Simulation summary

PdPt7Ge2 (Cm)
functional: PBEsol+DMFT
largest lasting moment of a d shell in the paramagnet: 0.030 μB
largest instantaneous moment of a d shell: 0.726 μB
mass enhancement of the quasiparticles: 1.005

Bi4Si3O12 (I-43d, no. 220), Ni-on-Bi substitution, 1 in 8
functional: PBEsol+DMFT
largest lasting moment of a d shell in the paramagnet: 1.829 μB
largest instantaneous moment of a d shell: 1.873 μB

TaTiSi4 (C2/m)
functional: PBEsol+DMFT
largest lasting moment of a d shell in the paramagnet: 0.107 μB
largest instantaneous moment of a d shell: 1.637 μB
mass enhancement of the quasiparticles: 1.063

Cr2MnTeO8 (Cmmm, no. 65), (010)-oriented surface, 9.6 Å film
functional: PBEsol+DMFT
remark: not the ground state
largest lasting moment of a d shell in the paramagnet: 2.988 μB
largest instantaneous moment of a d shell: 3.162 μB

Ru2SrBGe2 (P4/mmm, no. 123)
functional: PBEsol+DMFT
largest lasting moment of a d shell in the paramagnet: 0.051 μB
largest instantaneous moment of a d shell: 1.434 μB
mass enhancement of the quasiparticles: 1.065

PdCo3 (Pmmn, no. 59), on the lattice of Co3Ni
functional: PBEsol+DMFT
largest lasting moment of a d shell in the paramagnet: 0.797 μB
largest instantaneous moment of a d shell: 1.601 μB
mass enhancement of the quasiparticles: 2.149

V2ZnO4 (I41/amd, no. 141)
functional: PBEsol+DMFT
largest lasting moment of a d shell in the paramagnet: 1.892 μB
largest instantaneous moment of a d shell: 2.131 μB

D019 GaFe3, +1.6% biaxial strain in the (10-10) plane
functional: PBEsol+DMFT
largest lasting moment of a d shell in the paramagnet: 1.678 μB
largest instantaneous moment of a d shell: 2.274 μB

V2Se3 (P-1), (010) surface, 13.2 Å film
functional: PBEsol+DMFT
remark: not the ground state
largest lasting moment of a d shell in the paramagnet: 2.353 μB
largest instantaneous moment of a d shell: 2.683 μB

CsCl-type AlFe
functional: PBEsol+DMFT
largest lasting moment of a d shell in the paramagnet: 0.586 μB
largest instantaneous moment of a d shell: 1.730 μB
mass enhancement of the quasiparticles: 1.724

Ta3VCN3 (P3m1, no. 156), on the lattice of VW3CN3
functional: PBEsol+DMFT
largest lasting moment of a d shell in the paramagnet: 0.167 μB
largest instantaneous moment of a d shell: 1.704 μB
mass enhancement of the quasiparticles: 1.112

VIr2Al8 (Immm), (001) surface, 5.5 Å film
functional: PBEsol+DMFT
largest lasting moment of a d shell in the paramagnet: 0.637 μB
largest instantaneous moment of a d shell: 1.997 μB
mass enhancement of the quasiparticles: 1.200